Formula & Symmetry & Functional & Resistivity times mean free path along worst axis [×10⁻¹⁶ Ω m²] \\
\hline
Ca2ScPd2 & P4/mbm & r2SCAN & 23.0 \\